When tetragonal DyNiSb$_2$ (P4/nmm, No. 129) is calculated with DFT-r2SCAN, the ρλ figure of merit along the worst transport axis is 36.1 ×10⁻¹⁶ Ω m².